Computed values

r²SCAN predicts that AgGa7 (space group Fm-3m) has a G-modulus of 9.4 GPa, an elastic modulus (E) of 27.0 GPa, a Poisson's ratio (μ) of 0.43, a density of 7.04 g/cc, an inverse volume compressibility of 65.3 GPa and a universal anisotropy index A^U of 0.04.
Boltzmann equation in the hybrid HSE06, with Hg's mass set to 112.4 predicts that HgCdSeS (space group R3m) (temperature: 300, mass of: Hg, mass: 112.4) has a wave-like tunneling fraction of κL at 300 K from the HSE06 Boltzmann transport equation with one element's atomic mass altered of 2.96 %, a four-phonon scattering fraction for heat-carrying phonons at 300 K (BTE, HSE06, one element's mass changed) of 40.9 %, a κL-weighted median phonon MFP at 300 K (HSE06 BTE, one element's atomic mass modified) of 49.4 nm, a κ_lat(300 K) along the a axis from the BTE with HSE06 force constants and mass substitution on one element of 2.82 W/mK, a b-axis lattice thermal conductivity κ_lat at 300 K with mass substitution on one element (HSE06, phonon BTE) of 2.82 W/mK and a lattice thermal conductivity along the c axis at 300 K (BTE, HSE06) with the atomic mass of one element altered of 2.56 W/mK.
r2SCAN+rVV10 gives C6H4N3Cl (space group P-1) a mean Bader basin volume V_Bader of C of 8.6 Å^3, a mean Bader basin volume V_Bader of H of 5.6 Å^3, a mean Bader basin volume V_Bader of N of 13.7 Å^3 and a mean Bader basin volume V_Bader of Cl of 28.0 Å^3.
PBEsol+SOC gives RuRh2In (space group Fm-3m) a N(E) within ~0.2 eV of EF of 1.486 states/eV per atom, a largest single-site spin moment (m_max) of 1.716 Bohr magnetons and a largest absolute orbital contribution to an atom's magnetic moment of 0.105 Bohr magnetons.
r²SCAN gives Ce2UNpN6 (space group P2_1/c) a density of states at the Fermi level of 0.26 per eV per atom.
HSE06 predicts that K3ZnH5 (space group I4/mcm) has a calculated energy gap of 4.81 eV.
HSE06 predicts that HfTa2Nb3C6 (space group P4/mmm) has a mean atomic volume of 11.2 Å³/atom.
r2SCAN+rVV10 gives La4P2Se (space group R-3m) a Se 4p orbital occupancy per atom of 4.5 and a DOS-weighted average of E − EF over occupied Se 4p states of -4.07 eV.